## Cd$_{2}$OS (Pnma)
DFT (r2SCAN) results
hole eff. mass (b direction): 0.27 m₀
hole mass parallel to the c-axis: 3.6 m₀
hole effective mass along [100]: 30 m₀

## Sc$_{2}$RuCu$_{2}$ (I4/mmm)
DFT (r2SCAN) results
elastic stiffness C11: 213 GPa
elastic stiffness C12: 84.8 GPa
elastic stiffness C13: 85.4 GPa
elastic stiffness C33: 194 GPa
elastic stiffness C44: 56.1 GPa
elastic stiffness C66: 66.9 GPa